First-principles data

When Ti4FeRe3 in Im-3m is calculated with PBEsol, the longitudinal speed of sound in a polycrystal is 5.593 km/s, the transverse speed of sound in a polycrystal is 2.901 km/s and the elastic Debye temperature is 399.3 K. We ran r2SCAN+U on FeThI<sub>4</sub>Br<sub>2</sub> in C2/m and found that its volume is 48 Å³ per atom.